Calculations on N1 Sc1 Zr3 (Pm-3m, No. 221) with the RPA on formation and cohesion (on r2SCAN's orbitals) yield a RPA atomization energy per atom of 6.03 eV/atom.
Calculations on As4 Si1 Te7 (P-3m1, No. 164) with the RPA on formation and cohesion (on r2SCAN's orbitals) yield a RPA atomization energy per atom of 2.55 eV/atom and a formation energy in the random phase approximation of 0.06 eV/atom.